Calculated properties

Task: estimate the r²SCAN result for Y4C2O (#74).
Answer: imaginary part of the interband dielectric function at 0.5 eV 9.5, imaginary part of the interband dielectric function at 0.75 eV 8.3, imaginary part of the interband dielectric function at 1 eV 9.6, imaginary part of the interband dielectric function at 1.25 eV 11, imaginary part of the interband dielectric function at 1.5 eV 9.9 and imaginary part of the interband dielectric function at 2 eV 8.1

Task: estimate the HSE result for Sn2MnO6 (#136).
Answer: largest absolute integrated magnetization in any Mn atomic sphere 2.68 μB

Q: What does r²SCAN give for SrRh12B6 (R-3m)?
A: The bare Drude plasma energy is 3.21 eV, the lowest of the three principal unscreened plasma energies is 3.01 eV, the lowest plasmon frequency is 20.23 eV, the quasi-static Q_LSPR (−ε_1/ε_2) at 633 nm is 0.23, the absorptance averaged over the solar spectrum in the opaque limit is 37 % and the visible light transmittance of a 10 nm film is 21 %.

Q: What does HSE06 + spin-orbit coupling give for ordered HgSe0.2S0.8 (#156)?
A: The intrinsic carrier concentration at 300 K is 3.1e+17 per cm³, the intrinsic carrier concentration at 600 K is 1.8e+18 per cm³ and the intrinsic carrier concentration at 900 K is 4.8e+18 per cm³.